Calculated properties

Q: What does PBE+U give for Ni$_6$Ti$_2$LiO$_{13}$ (space group R$\bar{3}$, No. 148)?
A: The unit cell volume (hexagonal axes, Z = 3) is 710.2 Å³.

Task: estimate the DFT (PBEsol) result for Na$_2$K$_2$PoS (space group P4/nmm, No. 129).
Answer: unit cell volume 370.2 Å³ and number of atoms in the cell 12

Q: What does r2SCAN meta-GGA give for ordered PbSi$_{2.5}$Ge$_{1.5}$O$_9$ (space group Pm, No. 6)?
A: The unit cell volume (28 atoms) is 353.9 Å³.

Task: estimate the vdW-DF-cx result for L12 SnNi$_3$ (space group Pm$\bar{3}$m, No. 221).
Answer: unit cell volume 50.12 Å³ and number of formula units Z 1

Q: What does r2SCAN meta-GGA give for triclinic CsRuO₄(O₂)Cl (space group P-1)?
A: The unit cell volume is 416.9 Å³ and the number of formula units Z is 2.

Q: What does HSE06+D3 give for C$_{10}$H$_{12}$N$_2$O$_4$ (space group P$\bar{1}$, No. 2)?
A: The unit cell volume (Z = 1) is 243.8 Å³ and the volume per atom is 8.707 Å³.

Task: estimate the DFT (PBE) result for PdMg$_5$O$_4$ (space group R$\bar{3}$m, No. 166).
Answer: unit cell volume (hexagonal axes, Z = 3) 333.6 Å³

Q: What does r2SCAN meta-GGA give for TaHfC$_2$ (space group P6$_3$/mmc, No. 194)?
A: The unit cell volume (8 atoms) is 93.84 Å³.

Q: What does PBE0 give for CaF2 (space group Fm-3m)?
A: The unit cell volume (Z = 4) is 163.2 Å³.

Q: What does r2SCAN meta-GGA give for PtZrGe (space group P$\bar{6}$2m, No. 189)?
A: The unit cell volume (Z = 3) is 155.0 Å³.

Q: What does r²SCANh give for NaTlI$_2$O$_6$ (space group R3, No. 146)?
A: The unit cell volume (hexagonal axes, Z = 3) is 522.9 Å³.

Q: What does SG4 give for Cu2P (space group Fm-3m)?
A: The unit cell volume is 158.4 Å³, the number of formula units Z is 4 and the volume per atom is 13.20 Å³.

Task: estimate the r2SCAN meta-GGA result for PdF$_4$ (space group R3, No. 146).
Answer: unit cell volume (hexagonal axes, 45 atoms) 709.2 Å³

Q: What does MS1 give for FrGaS2 (space group C2/c)?
A: The unit cell volume (Z = 4) is 541.4 Å³ and the volume per atom is 33.84 Å³.

Q: What does rSCAN give for ordered GeSe$_{0.75}$S$_{0.25}$ (space group Pm$\bar{3}$m, No. 221)?
A: The unit cell volume is 172.7 Å³ and the number of atoms in the cell is 8.

Q: What does r²SCAN+U give for Mn$_2$Fe$_3$NbP$_6$O$_{24}$ (space group R3, No. 146)?
A: The unit cell volume (hexagonal axes) is 1354 Å³ and the number of atoms in the cell is 108.